Calculated properties

With r2SCAN+U, we obtain for RaCeCl4 (C2/c) a Ce 5d orbital occupancy per atom of 1.5, an occupied Ce 5d band center relative to the valence band maximum of -4.17 eV, a Ce 4f orbital occupancy per atom of 1.4, an occupied Ce 4f band center relative to the valence band maximum of -0.98 eV, a Cl 3p orbital occupancy per atom of 5.6 and an occupied Cl 3p band center relative to the valence band maximum of -6.08 eV.
Calculations on Tl2Cu2AuBr6 (P-1) with r2SCAN+rVV10 yield a ΔEf of -0.50 eV per atom.
Calculations on monoclinic CuNi3Co3 (P2/m) with DFT-r2SCAN (remark: the magnetic order is undecided) yield a magnetic polarization J of 1.20 T, a magnitude of the spin polarisation of the Fermi-level density of states of 58 % and an energy change from FM to the most stable non-FM ordering of 0.0 meV per magnetic atom.
Calculations on neutral interstitial Li in trigonal RhLiNa2H6 (P-3m1) (60-atom supercell) with DFT-HSE06 yield a calculated largest spacing between adjacent energy levels near the Fermi level of 3.734 eV and a calculated energy gap between occupied and unoccupied states of 0.000 eV.